DFT results

Compound  Symmetry  System  Theory  Remark  Result
Ruddlesden-Popper Sr$_{3}$Fe$_{2}$O$_{6}$(101) slab  I4/mmm  -  r²SCAN+U  -  surface formation energy 0.91 J m-2
orthorhombic CaZn$_{3}$  Cmcm  -  r2SCAN  -  wavelength of the dip in reflectivity 500 nm; reflectance at the dip 58 %
tetragonal HfNi$_{2}$ZnSb$_{2}$  I$\bar{4}$2d  -  r2SCAN  -  density of states at the Fermi energy including spin-orbit interaction 0.04 per eV per atom
monoclinic PSe$_{2}$  P2$_{1}$  -  Boltzmann equation in r²SCAN+rVV10  -  relative coherence contribution to the lattice thermal conductivity at 300 K (BTE, r2SCAN) 8.00 %; max-to-min anisotropy ratio of the phonon thermal conductivity at 300 K from r²SCAN BTE calculations 1.83; lattice thermal conductivity along the least conductive direction at 300 K (BTE, r2SCAN) 0.67 W/m-K; average relative linewidth ⟨Γ/ω⟩ at 300 K from the r2SCAN phonon Boltzmann equation 1.50 %; κ$_{l}$,avg (300 K, phonon BTE, r2SCAN) 0.90 W/m-K
cubic V$_{4}$SbS$_{8}$  F$\bar{4}$3m  -  r2SCAN  -  saturation magnetization 0.34 T
Zr$_{0.67}$Ti$_{0.17}$Hf$_{0.16}$O$_{2}$ glass  -  -  r²SCAN+rVV10  a learned potential made the glass  density (d) 5.914 g/cm3; tensile modulus 141.456 GPa; average cation coordination number 6.420; average nearest-neighbor bond length 2.102 angstrom; formation energy per atom -3.611 eV per atom
tetragonal BaNiIrP$_{2}$  I$\bar{4}$m2  -  r2SCAN  -  spectral width of the indefinite-permittivity range 0.00 eV; average imaginary part of the interband relative permittivity (800–2500 nm) 20
Mg3Al14O24  Cm  -  DD-RSH-CAM  -  computed energy by which the lowest direct gap exceeds the band gap with the DD-RSH-CAM functional 0.15 eV
monoclinic Y$_{3}$U$_{2}$Ru$_{4}$(001) slab  C2/m  -  r2SCAN  -  work function 3.40 eV
cubic Zr$_{6}$AgIn  Pm$\bar{3}$  -  r2SCAN  -  formation enthalpy -0.15 eV per atom
tetragonal AgGa$_{3}$As$_{2}$Se$_{2}$  P$\bar{4}$m2  -  r2SCAN  -  ab-plane effective electron mass 0.063 m_e; c-axis electron effective mass 0.11 m_e
NaI3O8  P-4  Cl on O's site, site 4h at 0.27 0.43 0.79, in equilibrium with the phases into which the crystal would decompose  r²SCAN with HSE06 band edges  -  formation energy in the +1 charge state with the Fermi level at the valence band maximum -0.36 eV; formation energy in the 0 charge state with the Fermi level at the valence band maximum 2.52 eV; formation energy in the -1 charge state with the Fermi level at the valence band maximum 5.01 eV
orthorhombic HfTa$_{2}$Ir$_{3}$Zn$_{6}$  Cmm2  -  PET-OMat-S (machine-learned potential)  -  Voigt–Reuss–Hill shear modulus 52.98 GPa; modulus of elasticity (Hill average) 140.4 GPa; Poisson's ratio ν$_{H}$ in the Hill approximation 0.325; polycrystalline longitudinal sound velocity 3.916 km s⁻¹; polycrystalline transverse sound velocity 1.995 km s⁻¹; Debye temperature from elastic constants 265.9 K
amorphous Si12Se88  -  -  r²SCAN with HSE06's shift  a learned potential made the glass; this method failed a lab check: Tauc gap, between like materials  computed Tauc gap 1.467 eV
tetragonal Rh$_{4}$Cu$_{5}$  I4/mmm  -  r2SCAN  -  unscreened intraband plasma energy 4.37 eV; first (lowest) plasmon energy 22.57 eV; plasmonic figure of merit −ε′/ε″ at 633 nm 0.61; solar absorptance at zero transmittance 27 %; visible transmittance T$_{vis}$ at a film thickness of 10 nm 18 %; spectral width of the indefinite-permittivity range 0.00 eV
hexagonal Ti$_{3}$Ta$_{3}$Mn$_{6}$Ge$_{5}$Si  P$\bar{6}$2m  -  r2SCAN  -  theoretical density 8.69 g/cm3; energy relative to the most stable decomposition products 13 meV/atom; energy of cohesion 5.01 eV per atom; DOS(E$_{F}$) 0.39 per eV per atom